Formula, Space group, Case, Method, Remark, Result, measured
C6H10Cl4N2Pt, "P21/c, no. 14", -, r²SCAN+rVV10, -, hole mass (at 3° from a) 2.9 m_e; hole mass (at 3° from the normal to the ab plane) 4.5 m_e; hole mass (along b) 6.6 m_e, -
Mn2CrSbN, "P4/mmm, no. 123", -, DFT-r2SCAN, -, interband ε2 (3 eV) 12; interband ε2 (5 eV) 6.9, -
Ga3InCu4Sr2, "P-4m2, no. 115", -, DFT-r2SCAN, -, formation energy -0.30 eV/atom, -
WTaAgO6, "R3, no. 146", hole transport, r²SCAN+SOC, -, Seebeck coefficient at 900 K (doping 1e+18 per cm³) 838 μV/K; Seebeck coefficient at 900 K (doping 1e+19 per cm³) 640 μV/K; Seebeck coefficient at 900 K (doping 1e+20 per cm³) 441 μV/K; Seebeck coefficient at 900 K (doping 1e+21 per cm³) 242 μV/K, -
CaTiF6, Fm-3m, -1% biaxial strain in the (001) plane, HSE06+BSE, -, binding energy of the lowest direct exciton 3.752 eV; energy of the lowest bright exciton 4.578 eV; refractive index at 589 nm with excitons 1.564, -
SrAl13Bi3Sb10Te, P3m1, -, r²SCANh, -, magnetic moment 0.00 μB/atom, -
Ti2Co, I4/mmm, -, PET-OMat-S (machine-learned potential), -, lowest optical phonon at the zone centre (negative if imaginary) 179.7 cm⁻¹, -
VLaNO, "P4/mmm, no. 123", -, WC, -, magnetic moment 0.00 μB/atom, -
CuGePS, "R3m, no. 160", antimony-for-germanium substitution, r²SCAN with HSE06 band edges, -, transition level above valence band (+1/0) 0.40 eV; transition level below conduction band (+1/0) 0.24 eV, -
C14H14N4O4, "P-1, no. 2", (001) in-plane biaxial strain of +3%, rVV10, -, "energy relative to the unstrained cell 0.705 meV/atom; mean in-plane stress, positive in tension 0.432 GPa", -
Sn3GeTe4, "R3m, no. 160", -, r²SCAN+rVV10, -, field gradient Vzz (Sn) -0.96 ×10²¹ V/m²; field gradient's asymmetry (Sn) 0.42; field gradient Vzz (Ge) -2.49 ×10²¹ V/m²; field gradient's asymmetry (Ge) 0.00; quadrupole coupling size (Ge) 11.8 MHz; highest NQR line (Ge) 1.97 MHz, -
CaSr4Ba(110) surface, "P4/mmm, no. 123", thickness t = 6.7 Å, DFT-PBEsol, "doubtful: the cells may differ in a second way, such as a distortion that only some of them made, so their differences needn't come from the stated change", density of states within about 0.2 eV of the Fermi level 1.419 states/eV per atom, -
HgAg2SiSe4, "I-4, no. 82", -, HSE06+D3, -, magnetic moment 0.00 μB/atom, -
Ni6CoCr, "Amm2, no. 38", -, r²SCAN+SOC, -, "orbital moments (spins along b, Co) 0.073 μB", -
Y6SbTe3Se2, "C2/m, no. 12", -, r²SCAN+rVV10, -, mean Bader charge (Y) 1.66 e; mean Bader charge (Sb) -1.96 e; mean Bader charge (Te) -1.49 e; mean Bader charge (Se) -1.76 e, -
Zn2Cu2Ba3As4, "P-3m1, no. 164", -, r²SCAN+rVV10, -, rms displacement along one axis at 298 K (Ba) 0.094 Å; rms displacement along one axis at 298 K (Cu) 0.099 Å; rms displacement along one axis at 298 K (Zn) 0.107 Å; rms displacement along one axis at 298 K (As) 0.089 Å, -
ZrCl3 (zirconium(III) chloride), "C2/m, no. 12", -, r²SCAN+rVV10 and r²SCAN, -, electron Frohlich coupling 2.67; electron polaron binding 90 meV; electron polaron mass 7.2 m_e; hole Frohlich coupling 2.85; hole polaron binding 97 meV; hole polaron mass 5.7 m_e, -
ZrEr2Rb2S6, "C2/m, no. 12", -, r²SCAN+rVV10 shifted to the HSE06 gap, -, refractive index at 589 nm (perpendicular to the ab plane) 2.22; refractive index at 589 nm (along a) 2.44; refractive index at 589 nm (along b) 2.45, -
Sn2Be2As3P, "C2, no. 5", -, DFT-HSE06, -, calculated least direct gap 1.54 eV; calculated band gap with spin-orbit coupling 1.26 eV; calculated least direct gap with spin-orbit coupling 1.44 eV, -
MgSrSi, "P63/mmc, no. 194", -, DFT-r2SCAN, -, "electrons per atom (filled shells, Si 3p) 4.4; band centre from the valence band top (filled shells, Si 3p) -1.74 eV", -
BaMgF4 (barium magnesium tetrafluoride), "Cmc21, no. 36", self-localized hole, DFT-r2SCAN, -, trapping energy 1.96 eV; level above valence band 4.96 eV; distortion energy 3.00 eV, -
PbCdF6, "R-3, no. 148", -, PET-MAD-S 1.6 (machine-learned potential), -, volume 15.8 Å³/atom, -
BiGaC, "R-3m, no. 166", -, r²SCAN+rVV10, -, formation energy 0.73 eV/atom, -
TlInS2 (thallium indium sulfide), "R-3m, no. 166", -, HSE06+SOC, -, "undoped conductivity over relaxation time (a, 600 K) 4.9e-05 ×10¹⁸ per Ω m s; undoped conductivity over relaxation time (a, 900 K) 0.0045 ×10¹⁸ per Ω m s; undoped conductivity over relaxation time (c, 600 K) 0.00017 ×10¹⁸ per Ω m s; undoped conductivity over relaxation time (c, 900 K) 0.014 ×10¹⁸ per Ω m s", -
Cr3CAs, "Cmcm, no. 63", -, DFT-r2SCAN, -, volume 12.6 Å³/atom, -
Zn3As2 (trizinc diarsenide), "P42/nmc, no. 137", -, DFT-r2SCAN, -, energy above hull 0.0 meV/atom; cohesive energy 2.25 eV/atom; density 5.66 g/cm³, "density = 5.578 g/cm³ (D5_9, tetragonal)"
Zn2Ca4Ba, "Cmmm, no. 65", -, DFT-r2SCAN, -, colour CIELAB (L*) 83; colour CIELAB (a*) -1; colour CIELAB (b*) 12; colour CIELAB (C*) 12, -
CuNi2, "Cmcm, no. 63", -, DFT-r2SCAN, -, volume 10.8 Å³/atom, -
RhRuTa2, "C2/m, no. 12", -, DFT-r2SCAN, -, states at the Fermi level 0.55 per eV per atom, -
Sn2Ge2SeTe3, "Cmmm, no. 65", -, PET-OMAD-S (machine-learned potential), -, lowest optical phonon at the zone centre (negative if imaginary) -90.73 cm⁻¹, -
Ba2H2BrCl3, Pm, -, DFT-PBEsol, -, formation energy -1.93 eV/atom, -
As2TeSeI2, Pm, -, r²SCAN+rVV10, -, hole density of states mass 3.8 m_e; effective density of valence states at 300 K 1.9e+20 per cm³; distance to the next valence band 0.27 eV, -